DFT results

With r2SCAN+rVV10, we obtain for the (010) surface of CuHg2AlTe4 in Pmn21 (ending in Hg2Te2 over CuAlTe2) a surface energy σ of 0.27 J/m2.
Calculations on the tetragonal Ir$_{4}$Lu$_{5}$Ge$_{10}$ (110) surface in #127 (another cut) with DFT (r2SCAN) yield a surface energy σ of 1.39 J/m2.
Calculations on the hexagonal SnY$_{4}$N$_{3}$ (10$\bar{1}$3) surface in #194 with DFT (r2SCAN) (remark: perhaps lowered by a distortion) yield a surface energy σ of 1.52 J/m2.
With DFT (r2SCAN), we obtain for the (101) surface of BaGa4 in I4/mmm (ending in half a plane of Ba over Ga) a surface energy σ of 0.82 J/m2.
Calculations on the orthorhombic YCa$_{5}$Ge$_{3}$ (031) surface in #44 with DFT (r2SCAN) yield a surface energy σ of 0.62 J/m2.
With DFT (r2SCAN), we obtain for the orthorhombic Al$_{9}$Pt$_{3}$Ca$_{2}$ (111) surface in #63 a surface energy σ of 1.46 J/m2.
Calculations on the monoclinic MoIn$_{23}$Se$_{30}$S$_{6}$ (11$\bar{2}$) surface in #8 with r2SCAN+rVV10 (remark: perhaps lowered by a distortion) yield a surface energy σ of 0.41 J/m2.
With r2SCAN+rVV10, we obtain for the tetragonal SnCdNa$_{2}$Se$_{4}$ (001) surface in #121 a surface energy σ of 0.44 J/m2.
With DFT (LDA), we obtain for the cubic ReSrF$_{6}$ (110) surface in #225 (9.2 Å film) (remark: doubtful: it includes the strain energy of another functional's geometry) a surface energy σ of 0.65 J/m2.
With DFT-PBEsol, we obtain for the cubic TaFr$_{2}$Cl$_{6}$ (111) surface in #225 (18.0 Å film) a surface energy σ of 0.07 J/m2.
With r2SCAN+rVV10, we obtain for the monoclinic Cd$_{4}$SiSe$_{6}$ (001) surface in #9 a surface energy σ of 0.47 J/m2.
Calculations on the orthorhombic MoScGe (001) surface in #62 with DFT (r2SCAN) yield a surface energy σ of 2.12 J/m2.